r2SCAN predicts that Rh4 Sn3 Sr2 Zn1 (No. 115) has an interband imaginary permittivity ε″ at 0.5 eV of 78, an interband imaginary permittivity ε″ at 0.75 eV of 45, an interband imaginary permittivity ε″ at 1 eV of 34, an interband imaginary permittivity ε″ at 1.25 eV of 29, an interband imaginary permittivity ε″ at 1.5 eV of 19 and an interband imaginary permittivity ε″ at 2 eV of 15.
r2SCAN gives dicalcium germanate (No. 164) a magnetic moment of 0.00 μB/atom.
r²SCAN+rVV10 predicts that Ag2MgTe2 (P-3m1) has a rigidity modulus of 22 GPa and a Young's modulus of 59 GPa.
HSE06 predicts that K2ScCrO4 (P2/m) has a computed minimum direct band gap of 4.70 eV.
optPBE-vdW predicts that Ta3Ru (P4/mmm) has a mean atomic volume of 17.2 Å^3/atom.
r2SCAN gives GdFeSi (P4/nmm) a bulk modulus of 84 GPa.
PBEsol gives L12 YAl3 (Pm-3m) an electronic density of states near the Fermi level (within about 0.2 eV) of 0.305 states/eV per atom, a mean Fermi velocity ⟨v$_F$⟩ of 8.102 10⁵ m/s, an intraband plasma frequency ω$_p$ (isotropic average) of 5.807 eV, a direction-averaged ρλ of 14.08 10⁻¹⁶ Ω m² and a total energy with respect to the P63/mmc structure of 2.23 meV atom⁻¹.
r²SCAN+rVV10 gives amorphous Al$_{0.54}$Y$_{0.31}$Si$_{0.15}$O$_x$ (remark: a learned potential made the glass; this method failed its lab check; its conductivities tend to be low) a κ$_{AF}$ at 600 K of 1.17 W/(m K).